Calculated properties

| formula | symmetry | functional | result |
|---|---|---|---|
| TiMoSeTe₃ | P6̄m2 | r2SCAN+rVV10 | N(E) within ~0.4 eV of E_F 0.417 states/eV per atom |
| ZnGeS₂ | P3̄m1 | r2SCAN+rVV10 | ΔE_f -0.5 eV per atom |